Computed values

With DFT-PBEsol, we obtain for CsKNaLiTe2 [Pmm2] a unit cell volume of 208.1 Å³ and a number of formula units Z of 1.